Computed values

Crystal, Space group, Functional, Longest center-to-vertex distance in the Sn coordination polyhedron [angstrom]
Ca2SnTe3, #71, r²SCAN, 3.209